r2SCAN with the coupling to phonons run on V5P2N (Pbam, no. 55) finished: Sommerfeld coefficient γ (r2SCAN, SOC-corrected where applicable) = 14.13 mJ/(mol K²)
r2SCAN with the coupling to phonons run on Al2Ti4CO (P-3m1, no. 164) finished: Sommerfeld coefficient γ (r2SCAN, SOC-corrected where applicable) = 9.96 mJ/(mol K²)
r2SCAN with the coupling to phonons run on Nb3Mg2LiB12 (P6/mmm, no. 191), spin-orbit: if heavy finished: Sommerfeld coefficient γ (r2SCAN, SOC-corrected where applicable) = 11.05 mJ/(mol K²)
r2SCAN with the coupling to phonons run on Sc3SiSe2 (Immm, no. 71), spin-orbit: if heavy finished: Sommerfeld coefficient γ (r2SCAN, SOC-corrected where applicable) = 5.59 mJ/(mol K²)
r2SCAN with the coupling to phonons run on Sc8CO7 (Fm-3m), spin-orbit: if heavy finished: Sommerfeld coefficient γ (r2SCAN, SOC-corrected where applicable) = 21.45 mJ/(mol K²)
r2SCAN with the coupling to phonons run on Ti5C4O (I4/m, no. 87), spin-orbit: if heavy finished: Sommerfeld coefficient γ (r2SCAN, SOC-corrected where applicable) = 8.67 mJ/(mol K²)
r2SCAN with the coupling to phonons run on Ti2CO (R-3m), spin-orbit: if heavy finished: Sommerfeld coefficient γ (r2SCAN, SOC-corrected where applicable) = 5.61 mJ/(mol K²)
Eliashberg theory (on r2SCAN's linear response, with PBEsol's spin-orbit correction) run on Sn2Nb5Ta (P42/mcm, no. 132) finished: Sommerfeld coefficient γ (r2SCAN, SOC-corrected where applicable) = 58.89 mJ/(mol K²), r2SCAN superconducting critical temperature from the anisotropic Eliashberg equations with any spin–orbit coupling (SOC) correction applied = 18.1 K, electron-phonon interaction constant λ = 1.58, superconducting transition temperature from isotropic Eliashberg theory = 17.6 K, relative width of the superconducting gap distribution on the Fermi surface in r2SCAN, with any spin-orbit coupling correction = 36 %, r2SCAN London penetration depth λ_L in the clean limit, including any SOC correction = 105 nm